DFT results

ZrP2Se6 (space group R3) by r²SCAN+rVV10 → in-plane (ab) hole effective mass 1.3 mₑ, hole effective mass along c 5.8 mₑ
Pd₂S₃ (space group Cmcm) by r²SCAN+rVV10 → a-axis hole mass mh,a 0.18 mₑ, effective hole mass parallel to b 2.5 mₑ, hole effective mass along c 5.0 mₑ
Tl₃Fe₂S₄ (space group Pnma) by r²SCAN → effective hole mass parallel to b 1.8 mₑ, a-axis hole mass mh,a 5.7 mₑ, hole effective mass along c 9.9 mₑ
RbNa₂B₆O₁₀Cl (space group P2₁2₁2₁) by r²SCAN → hole effective mass along c 6.5 mₑ, effective hole mass parallel to b 6.9 mₑ, a-axis hole mass mh,a 20 mₑ
Tl₂BaTcBr₈ (space group P2/m) by r²SCAN+rVV10 → mh* (6° from c*) 0.70 mₑ, hole effective mass mh* at 6° from [100] 1.5 mₑ
BSeF (space group Pm) by r²SCAN+rVV10 → effective hole mass parallel to b 0.15 mₑ, a-axis hole mass mh,a 0.97 mₑ
CuInSiSe₄ (space group I4̄) by r²SCAN+rVV10 → in-plane (ab) hole effective mass 0.95 mₑ, hole effective mass along c 1.1 mₑ
C₁₄H₁₉NO (space group Pc) by r²SCAN+rVV10 → a-axis hole mass mh,a 2.1 mₑ, hole effective mass mh* normal to the (001) plane 38 mₑ, effective hole mass parallel to b 43 mₑ
Lu₂Cu₂O₅ (space group Pna2₁) by r²SCAN → hole effective mass along c 11 mₑ, a-axis hole mass mh,a 11 mₑ, effective hole mass parallel to b 28 mₑ
Ba3GaO4F (space group I4/mcm) by r²SCAN → in-plane (ab) hole effective mass 7.1 mₑ, hole effective mass along c 2.9 mₑ
Rb₂CrTiS₄ (space group Fddd) by r²SCAN+rVV10 → a-axis hole mass mh,a 2.7 mₑ, effective hole mass parallel to b 21 mₑ, hole effective mass along c 24 mₑ
KAl₉O₁₄ (space group P2₁/c) by r²SCAN → effective hole mass parallel to b 3.4 mₑ, effective hole mass along a direction tilted 2° from the c axis 4.5 mₑ
TbFe(CN)₆·4H₂O (space group Cmcm) by r²SCAN+rVV10 → effective hole mass parallel to b 3.3 mₑ, a-axis hole mass mh,a 5.9 mₑ
Na₆Ge₂S₇ (space group C2/c) by r²SCAN → hole mass mh at 17 degrees from [101̄] 3.2 mₑ, hole mass mh at 11 degrees from [101] 8.7 mₑ, effective hole mass parallel to b 15 mₑ
Ca₈AuP₅ (space group I4̄) by r²SCAN → in-plane (ab) hole effective mass 1.4 mₑ, hole effective mass along c 1.6 mₑ
potassium lanthanum sulfide (space group R3̄m) by r²SCAN+rVV10 → in-plane (ab) hole effective mass 1.4 mₑ, hole effective mass along c 4.0 mₑ
Cs₃Ba₂PaS₆ (space group C2/m) by r²SCAN+rVV10 → hole effective mass mh* at 8° from [100] 1.9 mₑ, effective hole mass parallel to b 2.7 mₑ, mh* (8° from c*) 7.0 mₑ
Na₂LiF₃ (space group Immm) by r²SCAN → a-axis hole mass mh,a 3.0 mₑ, effective hole mass parallel to b 8.3 mₑ, hole effective mass along c 19 mₑ
Ca2CdSnBr8 (space group P2/m) by r²SCAN+rVV10 → hole mass mh at 8 degrees from [101̄] 0.60 mₑ, effective hole mass parallel to b 0.90 mₑ, hole mass mh at 11 degrees from [101] 4.0 mₑ
NH₄Sb(PO₄)F·H₂O (space group P1̄) by r²SCAN+rVV10 → hole effective mass mh* at 22° from [100] 0.82 mₑ, hole effective mass at 22° from the b axis 0.91 mₑ
NaLiAg₂Cl₄ (space group Pmn2₁) by r²SCAN+rVV10 → a-axis hole mass mh,a 0.41 mₑ, hole effective mass along c 1.5 mₑ, effective hole mass parallel to b 1.5 mₑ
K2Ge3Cl8 (space group C2/m) by r²SCAN+rVV10 → effective hole mass parallel to b 2.2 mₑ, effective hole mass along a direction tilted 3° from the c axis 7.4 mₑ, mh* (3° from a*) 21 mₑ
Ba2AuP3 (space group P21/c) by r²SCAN+rVV10 → hole mass mh at 7 degrees from [101̄] 0.31 mₑ, effective hole mass parallel to b 0.45 mₑ, hole mass mh at 30 degrees from [101] 2.3 mₑ
NaLa₂GaS₅ (space group Cmc2₁) by r²SCAN → effective hole mass parallel to b 0.37 mₑ, hole effective mass along c 1.7 mₑ, a-axis hole mass mh,a 2.1 mₑ